Calculated properties

Zr5CuSb3 (P63/mcm) | r2SCAN meta-GGA | density: 7.86 g/cm³ | energy above competing phases: -60 meV/atom | cohesive energy: 5.22 eV/atom | states at Fermi level: 0.48 per eV per atom
triclinic Cd<sub>7</sub>GeSi<sub>8</sub>As<sub>4</sub>P<sub>12</sub> (P1), spin polarization neglected | r2SCANh | formation energy: -0.21 eV per atom
rhombohedral Rh<sub>3</sub>In<sub>2</sub>Se<sub>2</sub> (R-3m) | r2SCAN meta-GGA | field gradient Vzz (Rh): 1.85 ×10²¹ V/m² | field gradient's asymmetry (Rh): 0.59 | field gradient Vzz (Se): -8.14 ×10²¹ V/m² | field gradient's asymmetry (Se): 0.00
rhombohedral GaAl<sub>3</sub>BP<sub>5</sub> (R3m) | r2SCAN meta-GGA | calculated band gap: 1.29 eV
P4/nmm CuMnAs(001) on F-43m AlP(100) | r2SCAN+rVV10 | shortest distance across: 2.22 Å | interface dipole: -0.249 eV
Zn2(O2)F4 (Cm) | r2SCAN+rVV10 | electron mass within layers: 4.4 m_e | electron density of states mass: 7.3 m_e | effective density of conduction states at 300 K: 4.9e+20 per cm³ | distance to the next conduction band of its spin: 0.29 eV | hole mass: 11 m_e | hole mass within layers: 7.5 m_e
B2 SmTl(110), top layer SmTl, then SmTl | r2SCAN meta-GGA | outer atoms move out from slab middle (Tl): 0.08 Å | outer atoms move out from slab middle (Sm): 0.07 Å
orthorhombic Rb<sub>2</sub>TiO<sub>3</sub> (rubidium metatitanate) (Cmce) | r2SCAN meta-GGA | highest phonon frequency: 860 cm-1 | highest longitudinal phonon frequency at gamma: 860 cm-1 | mean phonon frequency: 274 cm-1 | Debye temperature of the mean phonon frequency: 526 K | widest phonon gap: 187 cm-1 | zero point energy: 51.0 meV/atom